{"formula": "FeGeHf", "sg": "#129", "xc": "mBEEF", "remark": "doubtful: the average over energy may be far from the value at the Fermi level itself, and can even change the other way", "N(E) within ~0.4 eV of E_F [states/eV per atom]": 0.573}
{"formula": "C20H12Cl2N2Pd", "sg": "P-1", "xc": "r2SCAN+rVV10", "energy spacing of the two uppermost valence bands [eV]": 0.00}
{"formula": "Ge3PrRh", "sg": "#107", "xc": "DFT (r2SCAN)", "Rh-site V_zz [×10²¹ V/m²]": -3.44, "electric field gradient asymmetry η at the rhodium nucleus": 0.00}
{"formula": "CrMnTaTi", "sg": "#216", "xc": "DFT (r2SCAN)", "μ_0M [T]": 0.35, "spin polarization of the density of states at the Fermi level [%]": -74}
{"formula": "ordered Ga0.75Al0.25P", "sg": "#215", "case": "P_i, at the chemical potential limit most favorable to the defect", "xc": "r2SCAN with HSE06 band edges", "defect formation energy E^f for a mid-gap Fermi level [eV]": 3.74}
{"formula": "CdInSSb(11-20) slab", "sg": "#160", "case": "6.6 Å thick film", "xc": "HSEsol", "surface electron affinity χ [eV]": 3.82}
{"formula": "Li3NpPu2Te6", "sg": "#12", "xc": "r2SCAN+rVV10", "Bader volume averaged over Li sites [Å^3]": 4.4, "Bader volume averaged over Np sites [Å^3]": 23.4, "Bader volume averaged over Pu sites [Å^3]": 23.0, "Bader volume averaged over Te sites [Å^3]": 45.7}
{"formula": "amorphous Ge38As19Se43", "xc": "r2SCAN+rVV10", "remark": "a learned potential made the glass", "harmonic vibrational heat capacity per unit mass at 500 K [J/g·K]": 0.323, "harmonic vibrational heat capacity per unit mass at 600 K [J/g·K]": 0.325}
{"formula": "WPt5Zn4", "sg": "P4/mmm", "xc": "DFT (r2SCAN)", "ħω_p (intraband, unscreened) [eV]": 5.67, "minimum Drude plasma frequency over polarization directions [eV]": 4.88, "localized surface plasmon resonance quality factor −ε_1/ε_2 at 633 nm": 0.38, "solar energy absorption of an opaque layer [%]": 34, "visible light transmission (VLT) through a 10 nm film [%]": 24, "width of the hyperbolic region [eV]": 0.00}
{"formula": "HgS2Te4Zn5", "sg": "#156", "xc": "hybrid DFT (HSE06)", "theoretical E_g^dir [eV]": 0.635, "hole effective mass (harmonic mean over directions) [m0]": 0.286}
{"formula": "Ta3NbMn4", "sg": "Pmmm", "xc": "DFT (r2SCAN)", "450 nm reflectance [%]": 62, "550 nm reflectance [%]": 61, "633 nm reflectance [%]": 59, "650 nm reflectance [%]": 59}
{"formula": "magnesium nitride", "sg": "#164", "xc": "DFT (r2SCAN)", "heat of formation [eV per atom]": -0.79, "experimental value": "Mg3N2 (Ia-3): formation enthalpy = -460 kJ/mol (298 K)"}
{"formula": "Co2SiY5", "sg": "#140", "xc": "DFT (r2SCAN)", "per-atom electron population of the occupied Y(4d) states": 2.1, "E_F-referenced center of mass of the occupied Y 4d partial DOS [eV]": -1.62, "per-atom electron population of the occupied Co(3d) states": 7.8, "E_F-referenced center of mass of the occupied Co 3d partial DOS [eV]": -1.95, "per-atom electron population of the occupied Si(3p) states": 3.3, "E_F-referenced center of mass of the occupied Si 3p partial DOS [eV]": -2.15}
{"formula": "B5Mo4Nb", "sg": "#88", "xc": "DFT (r2SCAN)", "net magnetization [μ_B/atom]": 0.00}
{"formula": "Ru5Sc6Si", "sg": "#65", "xc": "DFT (r2SCAN)", "450 nm reflectance [%]": 41, "550 nm reflectance [%]": 45, "633 nm reflectance [%]": 48, "650 nm reflectance [%]": 49}
{"formula": "Cs4Ca4AsPSb2", "sg": "I4mm", "xc": "PET-OMat-S (machine-learned potential)", "S-wave velocity of the polycrystalline material [km s⁻¹]": 1.647, "Θ_D (elastic) [K]": 158.7}
{"formula": "AgF6RhSr", "sg": "#149", "xc": "hybrid DFT (HSE06)", "theoretical E_g [eV]": 4.28}
{"formula": "GePbSn2Te4", "sg": "#10", "xc": "r2SCAN+rVV10", "shortest Ge–Te bond length [Å]": 3.07, "shortest Sn–Te bond length [Å]": 3.11, "shortest Pb–Te bond length [Å]": 3.18}
{"formula": "ordered Ga1.5Al0.5O3", "sg": "#2", "xc": "DFT (r2SCAN)", "heat of formation [eV per atom]": -2.39}
{"formula": "LiHfPd", "sg": "P4/nmm", "case": "species: N2 O2", "xc": "DFT (r2SCAN)", "energy release (−ΔE) on reactive uptake of N2 [eV per molecule]": 7.75, "first-step N2 uptake by mass [%]": 0.8, "energy release (−ΔE) on reactive uptake of O2 [eV per molecule]": 11.87, "first-step O2 uptake by mass [%]": 6.4}
{"formula": "Ag2CdO4", "sg": "#141", "case": "T = 600 K", "xc": "DFT (r2SCAN)", "upper cut-off frequency enclosing 50% of the integrated spectral thermal conductivity κ(ω) [cm^-1]": 101, "upper cut-off frequency enclosing 90% of the integrated spectral thermal conductivity κ(ω) [cm^-1]": 234}
{"formula": "Al16Ba7O32Y", "sg": "#1", "xc": "r2SCAN0", "remark": "the magnetic order is undecided", "net magnetization [μ_B/atom]": 0.02}
{"formula": "As2Ca2Cd(100) slab", "sg": "#36", "case": "8.6 Å thick film", "xc": "SevenNet-l3i5 (machine-learned potential)", "E_surf [J/m²]": 0.77}
{"formula": "AlS4ThTl", "sg": "#11", "xc": "r2SCAN+rVV10", "Bader partial charge averaged over Tl sites [e]": 0.70, "Bader partial charge averaged over Al sites [e]": 2.34, "Bader partial charge averaged over Th sites [e]": 2.39, "Bader partial charge averaged over S sites [e]": -1.36}
{"formula": "amorphous (SiO2)0.8(ZrO2)0.2", "xc": "r2SCAN+rVV10", "remark": "a learned potential made the glass; the cells have voids", "mean Born charge of O [e]": -1.77, "mean Born charge of Si [e]": 3.36, "mean Born charge of Zr [e]": 4.25}
{"formula": "As4NiPd3TiZr2", "sg": "#6", "xc": "DFT (r2SCAN)", "Ti-site V_zz [×10²¹ V/m²]": -1.37, "electric field gradient asymmetry η at the titanium nucleus": 0.28, "magnitude of C_Q(Ti) [MHz]": 8.16, "highest nuclear quadrupole resonance frequency of titanium [MHz]": 1.73, "Ni-site V_zz [×10²¹ V/m²]": 3.44, "electric field gradient asymmetry η at the nickel nucleus": 0.31}
{"formula": "Fe5GeRh6", "sg": "#10", "xc": "DFT (r2SCAN)", "volume [Å^3/atom]": 13.4}
{"formula": "wurtzite CdSe", "sg": "P63mc", "xc": "r2SCAN+rVV10", "average phonon frequency of the Cd atoms [cm^-1]": 99, "average phonon frequency of the Se atoms [cm^-1]": 148}
{"formula": "lithium peroxide", "sg": "#12", "xc": "DFT (r2SCAN)", "second-order elastic constant C44 [GPa]": 36.8, "second-order elastic constant C55 [GPa]": 64.4, "second-order elastic constant C66 [GPa]": 22.1, "second-order elastic constant C15 [GPa]": -20.7, "second-order elastic constant C25 [GPa]": 2.2, "second-order elastic constant C35 [GPa]": 4.0}
{"formula": "As2HfSr", "sg": "#166", "xc": "DFT (r2SCAN)", "volume [Å^3/atom]": 24.6}
{"formula": "Ca3Cl2GeO4", "sg": "#62", "case": "T = 300 K", "xc": "DFT (r2SCAN)", "lattice contribution to the thermal conductivity [W/m·K]": 1.3, "phonon thermal conductivity of the isotopically pure crystal [W/m·K]": 1.3, "polycrystalline lattice thermal conductivity (100 nm grain size) [W/m·K]": 1.2, "lattice thermal diffusivity (D_lat) [mm²/s]": 0.66, "isochoric heat capacity per unit volume [MJ/(m³ K)]": 1.99, "C_v-weighted anharmonic phonon linewidth as % of frequency": 4.3}
{"formula": "strontium yttrium tantalate", "sg": "#14", "xc": "DFT (r2SCAN)", "Ta-site V_zz [×10²¹ V/m²]": 3.43, "electric field gradient asymmetry η at the tantalum nucleus": 0.71, "magnitude of C_Q(Ta) [MHz]": 263, "highest nuclear quadrupole resonance frequency of tantalum [MHz]": 53.3}